Calculated properties

Crystal; Symmetry; System; Method; Remark; Result
HZO; Pc; silicon-scandium pair (SiHf–ScHf), long-range-ordered alloy; HSE06 hybrid DFT; "the host may rearrange around Sc_Hf–Si_Hf(+1); the host may rearrange around Sc_Hf(+1)"; binding energy E_b (Fermi level at the host's own trapped hole's level, energy released on pairing) -0.03 eV
Rb3Sr2NpSe6; C2/m; -; r2SCAN+rVV10; -; "V_zz(Sr) 2.25 ×10²¹ V/m²; EFG asymmetry (Sr) 0.16; magnitude of the Sr quadrupole coupling constant 16.6 MHz; frequency of the uppermost Sr NQR line 2.76 MHz"
Gd4Zr3O12; P-1; -; r2SCAN meta-GGA; -; gravimetric heat capacity (T = 300 K) 0.350 J/(g K)
Ti5Ta; P-62m; -; DFT-LDA; -; cell volume per atom 16 Å^3/atom